{"formula": "Y4PtIn", "sg": "F-43m", "xc": "DFT-r2SCAN", "hull distance [meV per atom]": 1, "cohesive energy [eV/atom]": 4.85, "density of states at the Fermi level [per eV per atom]": 0.88, "bare Sommerfeld coefficient [mJ/(mol K²)]": 12.42, "ρ_calc [g/cm^3]": 6.77, "ΔEf with SOC [eV/atom]": -0.759}
{"formula": "Ca2Ni12Si7", "sg": "P-6", "xc": "DFT-r2SCAN", "hull distance [meV per atom]": 24, "cohesive energy [eV/atom]": 4.98, "density of states at the Fermi level [per eV per atom]": 0.57, "bare Sommerfeld coefficient [mJ/(mol K²)]": 28.6, "ρ_calc [g/cm^3]": 6.15}